HSE06 + SOC run on triclinic BiAs2S4 (space group P1), electrons finished: highest power factor over relaxation time (300 K) = 6.6 ×10¹⁰ W/(m K² s), highest power factor over relaxation time (600 K) = 14 ×10¹⁰ W/(m K² s), highest power factor over relaxation time (900 K) = 17 ×10¹⁰ W/(m K² s)
HSE06 + SOC run on cubic Ca2RuH6 (space group Fm-3m), electrons finished: highest power factor over relaxation time (300 K) = 10 ×10¹⁰ W/(m K² s), highest power factor over relaxation time (600 K) = 28 ×10¹⁰ W/(m K² s), highest power factor over relaxation time (900 K) = 47 ×10¹⁰ W/(m K² s)
HSE06 + SOC run on Ge3TeSe2 (space group P3m1), electrons finished: highest power factor over relaxation time (with a coefficient of at least 100 microvolt per K, 300 K) = 8.5 ×10¹⁰ W/(m K² s)
HSE06 + SOC run on matlockite-type SrBrF, holes finished: highest power factor over relaxation time (300 K) = 5.7 ×10¹⁰ W/(m K² s), highest power factor over relaxation time (600 K) = 17 ×10¹⁰ W/(m K² s), highest power factor over relaxation time (900 K) = 24 ×10¹⁰ W/(m K² s)
HSE06 + SOC run on hexagonal MoS2 (space group P-6m2), electrons finished: highest power factor over relaxation time (300 K) = 17 ×10¹⁰ W/(m K² s), highest power factor over relaxation time (600 K) = 51 ×10¹⁰ W/(m K² s), highest power factor over relaxation time (900 K) = 84 ×10¹⁰ W/(m K² s)
HSE06 + SOC run on wurtzite-stannite Cu2ZnGeS4 (space group Pmn2_1), holes finished: highest power factor over relaxation time (300 K) = 7.5 ×10¹⁰ W/(m K² s), highest power factor over relaxation time (600 K) = 24 ×10¹⁰ W/(m K² s), highest power factor over relaxation time (900 K) = 43 ×10¹⁰ W/(m K² s)
HSE06 + SOC run on orthorhombic Ba2BiVO6 (space group Cmc2_1), holes finished: highest power factor over relaxation time (300 K) = 8.1 ×10¹⁰ W/(m K² s), highest power factor over relaxation time (600 K) = 12 ×10¹⁰ W/(m K² s), highest power factor over relaxation time (900 K) = 15 ×10¹⁰ W/(m K² s)
HSE06 + SOC run on Ag3NbSe2S2 (space group Cmm2), electrons finished: highest power factor over relaxation time (300 K) = 14 ×10¹⁰ W/(m K² s), highest power factor over relaxation time (600 K) = 24 ×10¹⁰ W/(m K² s), highest power factor over relaxation time (900 K) = 26 ×10¹⁰ W/(m K² s)
HSE06 + SOC run on Cs3Bi2Br9 (space group P-3m1), electrons finished: highest power factor over relaxation time (300 K) = 3.4 ×10¹⁰ W/(m K² s), highest power factor over relaxation time (600 K) = 9.1 ×10¹⁰ W/(m K² s), highest power factor over relaxation time (900 K) = 13 ×10¹⁰ W/(m K² s)
r²SCAN + SOC run on cubic Rb2B12H12 (space group Fm-3), holes (remark: The holes are so heavy that they may hop rather than move in bands, which the calculation assumes) finished: highest power factor over relaxation time (300 K) = 9.1 ×10¹⁰ W/(m K² s), highest power factor over relaxation time (600 K) = 13 ×10¹⁰ W/(m K² s), highest power factor over relaxation time (900 K) = 15 ×10¹⁰ W/(m K² s)
r²SCAN + SOC run on cubic Ca6ZrO8 (space group Fm-3m), holes (remark: The holes are so heavy that they may hop rather than move in bands, which the calculation assumes) finished: highest power factor over relaxation time (300 K) = 24 ×10¹⁰ W/(m K² s), highest power factor over relaxation time (600 K) = 32 ×10¹⁰ W/(m K² s), highest power factor over relaxation time (900 K) = 36 ×10¹⁰ W/(m K² s)
r²SCAN + SOC run on triclinic C2H18N8O8P2 (space group P-1), electrons finished: highest power factor over relaxation time (300 K) = 4.0 ×10¹⁰ W/(m K² s), highest power factor over relaxation time (600 K) = 9.8 ×10¹⁰ W/(m K² s), highest power factor over relaxation time (900 K) = 13 ×10¹⁰ W/(m K² s)
r²SCAN + SOC run on AgNb3O8 (space group Ibam), electrons finished: highest power factor over relaxation time (300 K) = 8.5 ×10¹⁰ W/(m K² s), highest power factor over relaxation time (600 K) = 18 ×10¹⁰ W/(m K² s), highest power factor over relaxation time (900 K) = 24 ×10¹⁰ W/(m K² s)
HSE06 + SOC run on orthorhombic Sr2SnSe3 (space group Immm), electrons finished: highest power factor over relaxation time (300 K) = 22 ×10¹⁰ W/(m K² s), highest power factor over relaxation time (600 K) = 60 ×10¹⁰ W/(m K² s), highest power factor over relaxation time (900 K) = 96 ×10¹⁰ W/(m K² s)
HSE06 + SOC run on orthorhombic Cu2ZnGeSe2S2 (space group Pmn2_1), holes finished: highest power factor over relaxation time (300 K) = 6.8 ×10¹⁰ W/(m K² s), highest power factor over relaxation time (600 K) = 21 ×10¹⁰ W/(m K² s), highest power factor over relaxation time (900 K) = 38 ×10¹⁰ W/(m K² s)
r²SCAN + SOC run on rhombohedral CdGaSbSe (space group R3m), electrons (remark: The undoped crystal's own electrons and holes change the coefficient by 10 μV/K or more up to 10¹⁸ per cm³ at 900 K, and the second set's often at heavier doping and lower temperature too. Those values hang on the gap, and on giving electrons and holes the same relaxation time. r2SCAN usually makes a gap too narrow. HSE06 gives these bands a gap of 0.74 eV) finished: highest power factor over relaxation time (300 K) = 0.89 ×10¹⁰ W/(m K² s), highest power factor over relaxation time (600 K) = 5.3 ×10¹⁰ W/(m K² s), highest power factor over relaxation time (900 K) = 18 ×10¹⁰ W/(m K² s)